First-principles data

| Crystal | Space group | Case | Functional | Remark | Result |
|---|---|---|---|---|---|
| PdPtSi | F-43m, cubic | - | PET-OMAD-S (machine-learned potential) | - | volume 15.1 A^3/atom |
| AlCu₅PdAs₂ | R3m, rhombohedral | - | DFT (r2SCAN) | - | net spin moment 0.00 μB/atom |
| Ti₂KCsO₁₂I₂ | C2, monoclinic | under biaxial strain of +0.8% in the (001) plane | GW (G0W0 from PBE) | - | theoretical Eg (direct) 4.346 eV |
| TaAlCa₂O₆(001) slab | P2₁/c, monoclinic | Ca₂O₂ termination above 2 O, from the bulk band edges | hybrid DFT (HSE06) | - | surface electron affinity (EA) -0.33 eV |
| Au₇P₁₀I | P-31m, trigonal | - | DFT (r2SCAN) | without LO-TO splitting | maximum zone-center phonon frequency (no LO-TO splitting) 523 cm⁻¹ |
| ordered Hg₀.₅Zn₀.₅S | Pnma, orthorhombic | - | r²SCAN+rVV10 | - | volume 21.8 A^3/atom |
| Ni₉LaCa₂ | R-3m, rhombohedral | - | DFT (r2SCAN) | - | La 5d electron count per atom (filled states) 2.6; band center ε_5d − EF of occupied La states -2.95 eV; La 4f electron count per atom (filled states) 0.3; band center ε_4f − EF of occupied La states -1.92 eV; Ni 3d electron count per atom (filled states) 8.9; band center ε_3d − EF of occupied Ni states -1.81 eV |
| Pd₂SbTe | P-6m2, hexagonal | - | DFT (r2SCAN) | - | modulus of rigidity 28.7 GPa; Young's modulus (Y) 79.0 GPa; Poisson's ratio σ 0.38; mass density 9.03 g/cc; incompressibility K 109 GPa; universal anisotropy index (5G_V/GR + KV/KR − 6) 0.26 |
| Zr₂Si₂TeS | P4mm, tetragonal | - | DFT (r2SCAN) | - | nearest-neighbour spacing d(Si–Si) 2.54 Å; shortest Zr–S distance 2.68 Å; shortest Zr–Si distance 2.79 Å; shortest Zr–Te distance 2.92 Å |
| Zr3TiS8 | R-3m | holes | HSE06 with spin–orbit coupling | - | Seebeck coefficient at 900 K and a carrier concentration of 1e+18 cm⁻³ 719 μV K⁻¹; Seebeck coefficient at 900 K and a carrier concentration of 1e+19 cm⁻³ 530 μV K⁻¹; Seebeck coefficient at 900 K and a carrier concentration of 1e+20 cm⁻³ 333 μV K⁻¹; Seebeck coefficient at 900 K and a carrier concentration of 1e+21 cm⁻³ 145 μV K⁻¹ |
| Sn₂Ba₆Ge | P-62m, hexagonal | - | hybrid DFT (HSE06) | - | theoretical band gap 0.00 eV |
| CsCO | I4/mmm, tetragonal | - | DFT (r2SCAN) | - | distance to the convex hull 338 meV/atom; E_coh 4.65 eV atom⁻¹; mass density 4.14 g/cc |
| Sc3CoRh2 | P4/mmm | - | DFT (r2SCAN) | - | mass density 6.82 g/cc |
| SnRh₂Y₂ | C2/c, monoclinic | - | DFT (r2SCAN) | - | nearest-neighbour spacing d(Rh–Rh) 2.59 Å; shortest Rh–Sn distance 2.69 Å; shortest Y–Rh distance 2.87 Å |
| Ni2IrPd | P4/mmm | - | DFT (r2SCAN) | - | fractional change in magnetic moment per fractional change in volume 2.32; incompressibility K 228 GPa |
| MgAl2TeSe3 | P1 | - | r²SCAN+rVV10 and r²SCAN | signs depend on the cell's orientation | piezoelectric stress coefficient e31 -0.01 C/m2; piezoelectric stress coefficient e32 0.06 C/m2; piezoelectric stress coefficient e33 -0.03 C/m2; piezoelectric stress coefficient e34 0.01 C/m2; piezoelectric stress coefficient e35 -0.04 C/m2; piezoelectric stress coefficient e36 0.19 C/m2 |
| Heusler SnRu₂Ti | - | - | SevenNet-l3i5 (machine-learned potential) | - | minimum optical phonon frequency ω_min at the Γ point (imaginary modes negative) 110.3 cm⁻¹ |
| NpMgRa₂O₆ | Fm-3m, cubic | - | DFT (r2SCAN) | - | net spin moment 0.00 μB/atom |
| GaAgAu₄ | Cmmm, orthorhombic | - | GAM | - | E_form -0.09 eV atom⁻¹ |
| ordered Ba₀.₂₅Ca₀.₇₅Br₂ | R-3m, rhombohedral | - | r²SCAN+rVV10 shifted to the HSE06 gap | - | ordinary refractive index at 589 nm 1.81; refractive index along the c axis at 589 nm 1.77 |
| Ba2B10O17 | P-1 | on the r2SCAN structure | G0W0 from r²SCAN | - | theoretical band gap 9.02 eV |
| TiPd2CuAu | P21/m | - | DFT (r2SCAN) | - | Ti-3d N(EF) per eV per Ti atom 1.37; Pd-4d N(EF) per eV per Pd atom 0.24; Cu-3d N(EF) per eV per Cu atom 0.10; Au-5d N(EF) per eV per Au atom 0.092 |
| RbCuHfTe3 | P21/m | - | r²SCAN+rVV10 | - | rubidium electric field gradient (Vzz) -2.33 ×10²¹ V/m²; asymmetry parameter of the electric field gradient at Rb 0.13; magnitude of CQ(Rb) 7.51 MHz; maximum rubidium nuclear quadrupole resonance (NQR) frequency 3.76 MHz; copper electric field gradient (Vzz) 2.04 ×10²¹ V/m²; asymmetry parameter of the electric field gradient at Cu 0.00 |
| Sn3Se2S2 | C2/m | electrons | HSE06 with spin–orbit coupling | - | Seebeck coefficient at 600 K and a carrier concentration of 1e+18 cm⁻³ -502 μV K⁻¹; Seebeck coefficient at 600 K and a carrier concentration of 1e+19 cm⁻³ -305 μV K⁻¹; Seebeck coefficient at 600 K and a carrier concentration of 1e+20 cm⁻³ -126 μV K⁻¹; Seebeck coefficient at 600 K and a carrier concentration of 1e+21 cm⁻³ -69 μV K⁻¹ |
| ordered Hf₀.₅Zr₀.₅O₂ | Pc, monoclinic | complex of a silicon-on-hafnium substitution and a tantalum-on-hafnium substitution (SiHf–TaHf), atomically ordered alloy | hybrid DFT (HSE06) | - | binding energy Eb (> 0 is attractive) for Fermi level at the host's own trapped hole's level 0.13 eV; binding energy Eb (> 0 is attractive) for EF = Ev + Eg/2 0.38 eV; binding energy Eb (> 0 is attractive) for neutral defects 0.15 eV |
| SrSb₂Se₄ | Cmcm, orthorhombic | - | r²SCAN+rVV10 | - | Sb 5s electron count per atom (filled states) 1.9; barycentre of the filled part of the Sb 5s band referenced to the valence band edge Ev -8.58 eV; Sb 5p electron count per atom (filled states) 2.4; Se 4p electron count per atom (filled states) 4.8; barycentre of the filled part of the Se 4p band referenced to the valence band edge Ev -2.67 eV |
| LaCuMgSe3 | P21/m | at 300 K | DFT (r2SCAN) | - | cubic anharmonic force as a percentage of the harmonic force at classical thermal displacements 21; four-phonon share of heat-carrying phonon scattering in per cent 7; coherences' conductivity κC as a percentage of total lattice thermal conductivity 10 |
| TiFe₂S₄ | P-3m1, trigonal | - | DFT (r2SCAN) | - | mass density 3.46 g/cc; energy relative to competing phases 59 meV/atom; E_coh 4.59 eV atom⁻¹; density of states at the Fermi energy 0.44 per eV per atom |
| MgRuSn4 | I4/mcm | holes | r²SCAN with spin–orbit coupling | The undoped crystal's own electrons and holes change the coefficient by 10 μV/K or more up to 10²¹ per cm³ at 300 K, up to 10²¹ at 600 K and up to 10²¹ at 900 K, and the second set's often at heavier doping and lower temperature too. Those values, of which some even have their sign reversed, hang on the overlap, and on giving electrons and holes the same relaxation time. HSE06 gives these bands no gap | Seebeck coefficient at 900 K and a carrier concentration of 1e+18 cm⁻³ -1 μV K⁻¹; Seebeck coefficient at 900 K and a carrier concentration of 1e+19 cm⁻³ -1 μV K⁻¹; Seebeck coefficient at 900 K and a carrier concentration of 1e+20 cm⁻³ 1 μV K⁻¹; Seebeck coefficient at 900 K and a carrier concentration of 1e+21 cm⁻³ 15 μV K⁻¹ |
| MoHgCsCl₆ | P312, trigonal | - | r²SCAN+U+rVV10 | - | volume 33.0 A^3/atom |
| GaCo₂Lu₆ | Immm, orthorhombic | - | DFT (r2SCAN) | - | E_form -0.26 eV atom⁻¹ |
| GaRh₄La₂P₃ | P-4m2, tetragonal | - | DFT (r2SCAN) | - | density of states at the Fermi level 0.68 per eV per atom |